Computed values

a photodiode's simulation (drift-diffusion, with HSE06's gap and AMSET on r²SCAN's bands) predicts that α-trizinc divanadate has a photodiode 3 dB bandwidth of 0.65 GHz, a bandwidth-efficiency product (BEP) of 0.65 GHz, a photodiode saturation current density of 72.9 A/cm² and a QE (λ = 248 nm) of 100 %.
a photodiode's simulation (drift-diffusion, with HSE06's gap and AMSET on r²SCAN's bands) predicts that rhombohedral Sb2TeSe2 (R-3m) has a photodiode 3 dB bandwidth of 4.09 GHz, a bandwidth-efficiency product (BEP) of 4.09 GHz, a photodiode saturation current density of 4139.2 A/cm² and a QE (λ = 780 nm) of 100 %.